First-principles data

At the r2SCAN+rVV10 level, RbIBr2 (space group Pnma) shows a shear modulus of elasticity of 6 GPa and a modulus of elasticity in tension of 16 GPa.
According to r²SCAN, LaTiAsO$_6$ (space group P312) has a shear modulus of elasticity of 61 GPa and a modulus of elasticity in tension of 162 GPa.
At the r2SCAN+rVV10 level, RbAuS (space group Cmcm) shows a shear modulus of elasticity of 10 GPa and a modulus of elasticity in tension of 25 GPa.
At the r²SCAN level, fluorite-type niobium dihydride shows a shear modulus of elasticity of 82 GPa and a modulus of elasticity in tension of 216 GPa.
According to PBE, YCo2Si (space group R-3m) has a shear modulus of elasticity of 39 GPa and a modulus of elasticity in tension of 104 GPa.
At the r2SCAN+rVV10 level, cubic potassium fluorosilicate shows a shear modulus of elasticity of 13 GPa and a modulus of elasticity in tension of 34 GPa.
At the r2SCAN+rVV10 level, BaU2O7 (space group I4/mmm) shows a shear modulus of elasticity of 39 GPa and a modulus of elasticity in tension of 100 GPa.
At the PBE level, HoHg$_2$ (space group P6/mmm) shows a shear modulus of elasticity of 28.7 GPa and a modulus of elasticity in tension of 75 GPa.
According to r²SCAN, AuCu3-type LaPd$_3$ has a shear modulus of elasticity of 47 GPa and a modulus of elasticity in tension of 124 GPa.
At the r2SCAN+rVV10 level, Ca2Pb3O8 (space group R-3m) shows a shear modulus of elasticity of 41 GPa and a modulus of elasticity in tension of 109 GPa.
According to r²SCAN, Hf$_{12}$Ta$_2$Sn (space group R-3) has a shear modulus of elasticity of 21.8 GPa and a modulus of elasticity in tension of 61.6 GPa.
According to r2SCAN+rVV10, AgSiAsTe (space group I212121) has a shear modulus of elasticity of 22 GPa and a modulus of elasticity in tension of 59 GPa.
According to r²SCAN, W$_2$Ni$_2$BeSi (space group Cmcm) has a shear modulus of elasticity of 172.9 GPa and a modulus of elasticity in tension of 430 GPa.
At the r2SCAN+rVV10 level, tetragonal barium cyanamide shows a shear modulus of elasticity of 31 GPa and a modulus of elasticity in tension of 81 GPa.
At the r²SCAN level, Li$_2$TiN$_2$ (space group P-3m1) shows a shear modulus of elasticity of 126.9 GPa and a modulus of elasticity in tension of 290 GPa.
At the r²SCAN level, lithium aluminum oxide (space group Cccm) shows a shear modulus of elasticity of 136.7 GPa and a modulus of elasticity in tension of 324 GPa.
At the r²SCAN level, CaSi$_2$CN$_2$ (space group Cc) shows a shear modulus of elasticity of 80 GPa and a modulus of elasticity in tension of 209 GPa.
According to r²SCAN, Li$_3$Tc$_3$Ir$_4$Pd$_2$ (space group P-6m2) has a shear modulus of elasticity of 81 GPa.
At the r²SCAN level, YCo$_3$C (space group Pm-3m) shows a shear modulus of elasticity of 74 GPa and a modulus of elasticity in tension of 192 GPa.
At the r2SCAN+rVV10 level, lead metagermanate (space group R-3) shows a shear modulus of elasticity of 32.5 GPa and a modulus of elasticity in tension of 79.3 GPa.
According to r²SCAN, KZnAs (space group P6$_3$/mmc) has a shear modulus of elasticity of 26 GPa and a modulus of elasticity in tension of 64 GPa.
At the PBE level, LiBeN (space group P213) shows a shear modulus of elasticity of 84 GPa and a modulus of elasticity in tension of 203 GPa.
According to r2SCAN+rVV10, Ba$_2$CuUO$_6$ (space group I4/m) has a shear modulus of elasticity of 39 GPa and a modulus of elasticity in tension of 105 GPa.
According to r²SCAN, Na3Pt2AuPb3 (space group P-62m) (no spin) has a shear modulus of elasticity of 10 GPa and a modulus of elasticity in tension of 29 GPa.
According to r²SCAN, Y$_2$Ir$_5$B$_4$ (space group Cmmm) has a shear modulus of elasticity of 113 GPa and a modulus of elasticity in tension of 288 GPa.
At the r²SCAN level, Heusler Co$_2$MnSi (space group Fm-3m) shows a shear modulus of elasticity of 129 GPa and a modulus of elasticity in tension of 328 GPa.
According to r²SCAN, alpha-cristobalite gallium phosphate has a shear modulus of elasticity of 25.2 GPa and a modulus of elasticity in tension of 52.5 GPa.
At the r²SCAN level, CoNi$_2$CuAl$_2$ (space group P-3m1) shows a shear modulus of elasticity of 77 GPa and a modulus of elasticity in tension of 201 GPa.
At the PBE level, manganese phosphide (space group P2$_1$3) shows a shear modulus of elasticity of 60 GPa and a modulus of elasticity in tension of 162 GPa.
According to r²SCAN, neodymium hafnate pyrochlore has a shear modulus of elasticity of 100 GPa and a modulus of elasticity in tension of 254 GPa.
At the r²SCAN level, W$_2$IrB$_6$ (space group Cmcm) shows a shear modulus of elasticity of 252 GPa and a modulus of elasticity in tension of 600 GPa.
According to r2SCAN+rVV10, Rb2Be4SiAs2 (space group P2/m) has a shear modulus of elasticity of 11 GPa and a modulus of elasticity in tension of 29 GPa.